Computed values

At the r2SCAN level, CsFeF4 (P4/mmm) shows a unit cell volume (6 atoms) of 101.0 Å³. According to r2SCAN, Fe3CoAl4 (I4/mmm, No. 139) has a unit cell volume (16 atoms) of 195.2 Å³ and a volume per atom of 12.20 Å³. At the r2SCAN level, K2MnI2Cl4 (I4/mmm, No. 139) shows a unit cell volume of 550.7 Å³ and a number of atoms in the cell of 18. At the PBE level, WC-type NbN (P-6m2) shows a unit cell volume (Z = 1) of 21.87 Å³. According to r2SCAN+rVV10, YB3O6 (P-1, No. 2) has a unit cell volume (Z = 2) of 197.8 Å³ and a volume per atom of 9.890 Å³. At the r2SCAN level, Ca2Pd5PtAl4 (Cmmm) shows a unit cell volume (Z = 2) of 424.8 Å³. According to PBEsol, HfPtSi (Pnma, No. 62) has a unit cell volume of 189.0 Å³ and a number of atoms in the cell of 12. At the HISS level, Sc3Co2RhPt6 (C2/m) (remark: doubtful) shows a unit cell volume (Z = 2) of 368.0 Å³. According to PBEsol, Cu2ZnGeSe2S2 (C2) has a unit cell volume (16 atoms) of 315.4 Å³. At the r2SCAN+D3(BJ)-ATM level, Fr2NaGaCl6 (Fm-3m, No. 225) shows a unit cell volume of 1118 Å³ and a number of formula units Z of 4. At the r2SCAN level, EuCoAl3Si (Cmcm, No. 63) shows a unit cell volume (Z = 4) of 408.7 Å³. According to HSE06, SrAuIn (Pnma) has a unit cell volume (Z = 4) of 319.1 Å³. According to r2SCAN, YMgAg4Al2 (R-3m, No. 166) has a unit cell volume (hexagonal axes) of 447.4 Å³ and a number of atoms in the cell of 24. According to r2SCAN+rVV10, Be(OH)F (P2_12_12_1, No. 19) has a unit cell volume of 132.6 Å³, a number of atoms in the cell of 16 and a volume per atom of 8.290 Å³. According to PBEsol, InAl3P2As2 (Amm2, No. 38) has a unit cell volume (16 atoms) of 365.2 Å³. At the r2SCAN level, HfTi4Al (Cmmm) shows a unit cell volume of 212.6 Å³ and a number of atoms in the cell of 12. At the PBEsol level, Sr2HfSnO6 (P4/mmm) shows a unit cell volume of 135.8 Å³ and a number of atoms in the cell of 10. According to r2SCAN, Pa2Ru3Os2B4 (Fmmm, No. 69) has a unit cell volume of 602.8 Å³ and a number of atoms in the cell of 44. According to r2SCAN, Mn2AsP (Pmma, No. 51) has a unit cell volume of 128.9 Å³ and a number of formula units Z of 2. According to GFN1-xTB (tight binding), SiSn (P3m1, No. 156) has a unit cell volume of 275.0 Å³ and a number of formula units Z of 5. At the PBEsol level, zinc blende SiGe shows a unit cell volume (8 atoms) of 170.0 Å³ and a volume per atom of 21.24 Å³. At the r2SCAN+rVV10 level, Rb2TiCl4F2 (C2/m, No. 12) shows a unit cell volume of 440.8 Å³, a number of formula units Z of 2 and a volume per atom of 24.49 Å³. According to revTPSS, Hf4Si2CP (P-3m1, No. 164) has a unit cell volume (8 atoms) of 132.3 Å³. At the r2SCAN+rVV10 level, C14H15BrN2O (P2_1, No. 4) shows a unit cell volume of 644.8 Å³ and a number of formula units Z of 2.